Simulation summary

We ran r²SCAN on the (102) surface of AgTaF6 (silver hexafluorotantalate) in P42/mcm, no. 132 and found that its ΔE_ads(CO) with the XC functional of this run is -0.72 eV and its internal bond length r of CO(ads) is 1.124 Å.
When bcc Cr(100) on top of cubic BaSnO3(100) is calculated with r²SCAN+rVV10 (remark: this method failed a lab check: work of separation), the ideal work of separation is 3.32 J/m².
When Zr2BrCl3 in P-6m2, no. 187 is calculated with r²SCAN+rVV10, the modulus of rigidity is 24.3 GPa, the Young modulus is 60.3 GPa, the Poisson's coefficient ν is 0.24, the ρ is 4.57 g/cm³, the hydrostatic bulk modulus is 31.6 GPa and the elastic anisotropy index Aᵁ is 5.7.
When BaAg2GeSe2S2 in C2, no. 5 is calculated with r²SCAN+rVV10, the ω_max is 399 1/cm, the highest longitudinal-optic mode frequency at the Brillouin zone centre is 399 1/cm, the average phonon wavenumber is 146 1/cm, the Debye temperature ΘD based on the mean phonon frequency ⟨ω⟩ is 281 K, the widest phononic band gap is 77 1/cm and the energy of zero-point lattice vibrations is 27.2 meV/atom.
We ran r²SCAN on DyCuW2O8 in P-1 and found that its wavenumber of the highest-lying longitudinal polar phonon is 916 1/cm.
In the lab, YTiO3 (phase not stated) shows a band gap of 1.0 eV (Mott insulating phase, approximate). We ran HSE on YTiO3 (yttrium titanium oxide) in Cc, no. 9 and found that its computed electronic band gap is 1.65 eV.
When the (112) LaY(AsO4)2 surface in I-4, no. 82 (terminated by O over O, from the bulk band edges) is calculated with r²SCAN, the surface electron affinity (EA) is 2.90 eV.
When the Ca-Ga-Al compound Ca3Ga2Al4 in C2/m, no. 12 is calculated with r²SCAN, the reflectivity at 450 nm is 58 %, the reflectivity at 550 nm is 58 %, the reflectivity at 633 nm is 58 % and the reflectivity at 650 nm is 58 %.
When a neutral Sr-site vacancy in Sr-Cu-Al compound SrCu2Al3 in Cmcm, no. 63 (24-atom supercell, referenced to the pure elements) is calculated with optB88-vdW (remark: doubtful: it includes the strain energy of another functional's geometry), the E_f is 2.04 eV.
When AlGaAs (Al content 87.5%)/InGaAs (In content 18.75%) grown on GaAs(110) is calculated with HSE06+SOC, the ΔEc (In0.1875Ga0.8125As relative to Al0.875Ga0.125As) is -0.313 eV, the ΔEv (Al0.875Ga0.125As relative to In0.1875Ga0.8125As) is -0.591 eV, the computed Eg(Al0.875Ga0.125As) is 1.96 eV and the computed Eg(In0.1875Ga0.8125As) is 1.06 eV.
We ran r²SCAN+SOC on C13H10O5 in P-1, no. 2 and found that its spin splitting ΔEVB is 0.00 meV, its valence-band spin-splitting coefficient α is 0.00 eV Å, its conduction-band spin splitting is 0.00 meV and its CB spin-splitting coefficient α is 0.00 eV Å.
We ran r²SCAN on Sr2Ca2Ni3C5 (strontium calcium nickel carbide) in C2/m, no. 12 and found that its unscreened plasma frequency is 1.56 eV, its RMS Fermi velocity is 2.60 ×10⁵ m/s, its ρ0λ product is 59.0 ×10⁻¹⁶ Ω m², its minimum plasma frequency is 0.95 eV, its highest plasma frequency ωp in any direction is 1.88 eV and its resistivity–mean free path product along the best axis is 38.3 ×10⁻¹⁶ Ω m².
When the (100) surface of Ba6Mg2In in Fmmm (9.1 Å film) is calculated with GGA-PBEsol, the density of states within about 0.2 eV of the Fermi energy is 1.080 states/eV per atom.
When Ba2RhIr in R3m is calculated with r²SCAN+rVV10, the relative change in magnetic moment per unit volumetric strain, (dM/M)/(dV/V) is -0.41 and the hydrostatic bulk modulus is 17.4 GPa.
When melt-quenched amorphous Ge10Sb28Se52S10 is calculated with r²SCAN+rVV10 (remark: a learned potential made the glass; its conductivities tend to be high), the minimum thermal conductivity κ_min at room temperature from the Cahill model is 0.26 W/m-K, the Cahill-Pohl lower limit to the thermal conductivity at high T is 0.26 W/m-K, the longitudinal elastic wave speed is 2.19 km/s and the S-wave velocity is 1.18 km/s.
We ran DD-RSH-CAM on O-site F in C19H20O in Cmc21, no. 36 and found that its ε(0/+) − Ev is 1.54 eV, its Ec − ε(0/+) is 4.43 eV, its ε(-/0) − Ev is 5.57 eV and its Ec − ε(-/0) is 0.40 eV.
When the Sr-Ag-Ga compound Sr3Ag2Ga4 in C2/m, no. 12 is calculated with r²SCAN, the elastic tensor component C44 is 33.2 GPa, the elastic tensor component C55 is 15.1 GPa, the elastic tensor component C66 is 30.8 GPa, the elastic tensor component C15 is -15.5 GPa, the elastic tensor component C25 is 0.7 GPa and the elastic tensor component C35 is -18.8 GPa.
We ran r²SCAN on Ba2AgGeSi2 in Fmmm and found that its volume is 27.2 Å³/atom.
We ran r²SCAN on Ba3Al2Sn3 in Cmcm and found that its aluminum electric field gradient (Vzz) is 0.57 ×10²¹ V/m², its EFG asymmetry parameter η at the Al site is 0.01, its Al NQCC (absolute value) is 2.02 MHz and its highest NQR transition frequency for Al is 0.607 MHz.
When the Zr-Ir-Pd-Al compound Zr3Ir2PdAl3 in P-62m, no. 189 is calculated with MACE-MPA-0 (machine-learned potential), the volume is 17.4 Å³/atom.
When Cs6H4S in Cmcm, no. 63 is calculated with r²SCAN+rVV10 shifted to the HSE06 gap, the photon energy at which the direct absorption coefficient reaches 1 μm⁻¹ is 3.40 eV, the computed onset energy in excess of the band gap Eg is 0.04 eV, the photon energy at which the direct absorption coefficient reaches 10 μm⁻¹ is 3.77 eV, the α at 589 nm (direct transitions only) is 0.00 per μm and the ideal solar cell efficiency for a 0.5 μm thick absorber with direct absorption only is 1.7 %.
We ran GGA-PBEsol on Li2TlI3 (lithium thallium iodide) in P-4m2, no. 115 and found that its Debye temperature (elastic) is 113.5 K.
When YTiSi3 (yttrium titanium silicide) in P63/mmc, no. 194 is calculated with r²SCAN, the K0 is 111 GPa.
When Cs2O8IBr in I-4m2 is calculated with DD-r²SCANH, the computed electronic band gap is 7.19 eV.